First-principles data

[r2SCAN] ordered Ge0.5Si0.5O2 [Cmmm]: cell volume V (12 atoms) = 102.4 Å³
[r2SCAN] Sc4Pb3O12 [R3]: volume of the conventional unit cell (hexagonal axes, 57 atoms) = 708.5 Å³
[SCAN] PdNb [P4/nmm]: cell volume V = 65.51 Å³, number of atoms in the cell = 4
[MACE-MPA-0 (machine-learned potential)] RbCl [Pm-3m]: unit cell volume (2 atoms) = 63.39 Å³
[r2SCAN+D4] Ba6MgZnO8 [R32]: unit cell volume (hexagonal axes) = 893.3 Å³, number of formula units Z = 3
[r2SCAN] Ba2BO6N [Pmn21]: unit cell volume (Z = 2) = 311.6 Å³
[PBE+U] TlCrO3 [Pnma]: cell volume V = 233.0 Å³, number of atoms in the cell = 20, volume per atom = 11.65 Å³
[r2SCAN+U] Na6FeCl8 [Fm-3m]: unit cell volume = 1384 Å³, number of formula units Z = 4
[r2SCAN] LiAlS2O8 [C2/m]: unit cell volume (24 atoms) = 258.6 Å³
[PBE] Pb3SSe2 [P-3m1]: cell volume V (6 atoms) = 173.9 Å³
[r2SCAN] IrCr [Cmmm]: unit cell volume (8 atoms) = 107.5 Å³
[EAM (force field)] L10 FeNi [P4/mmm]: cell volume (Z = 1) = 20.64 Å³, volume per atom = 10.32 Å³
[HSE06] Ti3CrZr2 [P63/mmc]: unit cell volume = 216.7 Å³, number of formula units Z = 2
[r2SCAN+D3(BJ)] ordered HfS0.4Se0.8Te0.8 [P3m1]: volume of the unit cell = 398.8 Å³, number of atoms in the cell = 15, volume per atom = 26.58 Å³
[r2SCAN] PdRh2Mg5 [I4/mmm]: volume of the conventional unit cell (Z = 2) = 255.8 Å³, volume per atom = 15.99 Å³
[r2SCAN+rVV10] InCu5Se4 [P3m1]: unit cell volume = 196.1 Å³, number of formula units Z = 1
[r2SCAN] AlLi3SiO5 [Pna21]: cell volume V = 394.4 Å³, number of atoms in the cell = 40
[r2SCAN+D4] nevskite (bismuth monoselenide) [P-3m1]: unit-cell volume = 364.3 Å³, number of formula units Z = 6
[HSE06] Mg2Pb2SSe3 [P3m1]: unit cell volume = 250.5 Å³, number of formula units Z = 1, volume per atom = 31.32 Å³
[SCAN+rVV10] HgSnSe [Cmme]: unit-cell volume (12 atoms) = 320.9 Å³
[r2SCAN+U+rVV10] Cr5Si2O12 [P-1]: cell volume (38 atoms) = 399.8 Å³
[PET-OMAD-S (machine-learned potential)] RhIr3 [Pm-3m]: unit cell volume (4 atoms) = 55.61 Å³
[PBEsol] In2Co2AgAu [P3m1]: conventional cell volume = 93.35 Å³, number of atoms in the cell = 6
[r2SCAN] AgPd5Ti4 [P4/mmm]: unit cell volume (Z = 1) = 156.0 Å³, volume per atom = 15.60 Å³
[PET-OMat-S (machine-learned potential)] Pt18Fe4CrV [I4/mmm] (remark: not the ground state): unit cell volume = 715.8 Å³, number of atoms in the cell = 48
[r2SCAN+D3(BJ)] Mo4S6TeSe [P1]: cell volume V = 229.8 Å³, number of formula units Z = 1
[r2SCAN] Nb5ZrBa3O12 [P4/nmm]: unit-cell volume = 575.8 Å³, number of atoms in the cell = 42
[rev-vdW-DF2] ordered Sn0.5Ge0.5Se0.25S0.5Te0.25 [Pm]: unit-cell volume = 207.1 Å³, number of atoms in the cell = 8, volume per atom = 25.89 Å³
[LDA] SnS3 [P4/mmm]: conventional cell volume = 77.89 Å³, number of atoms in the cell = 4, volume per atom = 19.47 Å³
[PBEsol] SnScO2 [R-3m]: unit cell volume (hexagonal axes) = 176.4 Å³, number of atoms in the cell = 12
[r2SCAN+D4] HgC4N2H4Br2 [C2/m]: cell volume = 372.8 Å³, number of atoms in the cell = 26, volume per atom = 14.34 Å³
[PET-OMat-S (machine-learned potential)] Cd2Ti3 [R-3m]: conventional cell volume (hexagonal axes, Z = 3) = 283.3 Å³